D019 WIr3 | AM05 | unit-cell volume 113.8 Å³ | number of formula units Z 2 | volume per atom 14.22 Å³
EuCO3 in P21/m | r2SCAN+rVV10 | unit-cell volume 128.2 Å³ | number of formula units Z 2
ZrNi2Al5 in I4/mmm | DFT (r2SCAN) | unit-cell volume (Z = 2) 231.4 Å³
BaMgCdGe2 in F222 | HISS | unit-cell volume 491.6 Å³ | number of atoms in the cell 20 | volume per atom 24.58 Å³
VWC in P3m1 | DFT (r2SCAN) | unit-cell volume 34.83 Å³ | number of formula units Z 1
Zr4IrSi4 in C2/m | DFT (r2SCAN) | unit-cell volume (18 atoms) 308.7 Å³
Al4Ga4P3As4Sb in Pm | DFT-PBEsol | unit-cell volume 359.8 Å³ | number of atoms in the cell 16
NiPd2Zn in I4/mmm | DFT (r2SCAN) | unit-cell volume (8 atoms) 107.4 Å³ | volume per atom 13.43 Å³
Ca2HfSe4 in I4/mmm | hybrid DFT (HSE06) | unit-cell volume (Z = 2) 392.5 Å³
InGa in Fd-3m | DFT (LDA) | unit-cell volume (16 atoms) 339.7 Å³
Al2SiTe in P-3m1 | DFT (r2SCAN) | unit-cell volume (Z = 2) 213.4 Å³
Ga8As3Sb5 in P3m1 | PET-OMAD-S (machine-learned potential) | unit-cell volume (16 atoms) 420.7 Å³
MgBe2S3 in P-4m2 | hybrid DFT (HSE06) | unit-cell volume (Z = 2) 201.4 Å³
Ba3CaTe4 in Cmmm | optB88-vdW | unit-cell volume 653.8 Å³ | number of formula units Z 2
Mn3Au7 in C2/m | DFT (r2SCAN) | unit-cell volume 338.2 Å³ | number of atoms in the cell 20
Li4TlI5 in I4/m | r2SCAN+rVV10 | unit-cell volume 609.8 Å³ | number of atoms in the cell 20 | volume per atom 30.49 Å³